## Sr₃MnTiO₇ (space group I4mm), at a temperature of 300 K
r²SCAN+U results
κL along a in a single 100 nm grain: 5.7 W m-1 K-1
κL along b in a single 100 nm grain: 5.7 W m-1 K-1
c-axis lattice thermal conductivity of a single 100 nm grain: 2.3 W m-1 K-1

## MnNi₁₂Sb₃ (space group P4/mmm)
r²SCAN results
Mn-projected spin moment magnitude from a calculation with spin-orbit coupling: 3.66 μ_B
total ms (with SOC): 6.64 μB per formula unit

## Mn5ZnGa4 (space group P4/mmm), (110) surface, 7.6 Å film
GGA-PBEsol results
electron work function: 4.51 eV

## (H₃O)₂MgZr₂(SO₄)₆·2H₂O (space group P1)
r²SCAN+SOC results
valence-band spin splitting Δv: 0.00 meV
conduction-band spin splitting: 39 meV

## gallium-germanium-selenium glass (26 at.% Ga, 42 at.% Ge and 32 at.% Se)
r²SCAN+rVV10 results
remark: a learned potential made the glass
volumetric mass density: 5.055 g/cm3
modulus of elasticity: 62.8 GPa
mean coordination number (MCN): 3.59
mean bond length: 2.471 Å
energy of formation: -0.193 eV atom⁻¹

## lithium hexafluoromolybdate(IV) (space group P312), (0001) biaxial strain, ε = -1%
GGA-PBEsol results
density of states within about 0.2 eV of the Fermi energy: 0.862 states/eV per atom
spin polarization ratio near the Fermi energy: 100 %
maximum local spin moment: 1.677 μ_B
strain energy per atom: 1.029 meV/atom
mean biaxial stress (tension positive): -0.927 GPa

## LaAlPbGe (space group P3m1)
GGA-PBEsol results
ΔHf: -0.34 eV atom⁻¹

## NaMgCrF6 (space group P-31c)
r²SCAN+U results
TC: 0.35 K
magnetic transition temperature from mean-field theory (MFT): 0.43 K
Curie–Weiss θ: 0.43 K
spin wave (SW) bandwidth WSW: 0.10 meV
spin wave stiffness D: 0.37 meV Å²
magnetic exchange stiffness (Aex): 0.00 pJ/m

## TiIrGe (space group P63/mmc), Zr substituting for Ti, 1 in 12
r²SCAN results
a: 4.342 Å
cell length c: 5.512 Å
mean dopant–neighbour distance over the 14 closest atoms: 2.890 Å
volumetric strain based on volume per atom: 1.231 %

## Li₂BeCl₄ (space group I-42m)
r²SCAN results
ΔHf: -1.90 eV atom⁻¹
measured: Li2BeCl4 (phase not stated): formation enthalpy -1320 kJ/mol, or -1.9544 eV/atom (298 K)

## Mn₂FeCoP₂ (space group Pmc2₁)
r²SCAN results
ΔHf: -0.58 eV atom⁻¹

## thulium nitrate (space group P2₁/c)
r²SCAN+rVV10 results
conduction-band mass along the layers: 2.9 m₀
conduction-band density-of-states effective mass: 3.9 m₀
Nc at 300 K: 1.9e+20 per cm³
spacing of the two lowest CBs: 0.06 eV
effective hole mass: 10 m₀
hole effective mass parallel to the layers: 8.0 m₀

## HfTaV2Ge2 (space group P4mm)
r²SCAN results
calculated band gap: 0.00 eV

## Sr₃Ni₂O₆ (space group R-3c)
r²SCAN results
shear modulus of elasticity: 71 GPa
modulus of elasticity: 181 GPa

## Li₂NiH₆ (space group Fm-3m)
r²SCAN results
conduction-band density-of-states effective mass: 1.0 m₀
Nc at 300 K: 2.6e+19 per cm³
spacing of the two lowest CBs: 4.44 eV
effective hole mass: 0.79 m₀
valence-band density-of-states effective mass: 5.0 m₀
valence band effective density of states Nv at 300 K: 2.8e+20 per cm³

## Heusler Ni₂VAl, neutral missing Ni atom, Ni-rich growth conditions
GGA-PBEsol results
ΔEf: 1.42 eV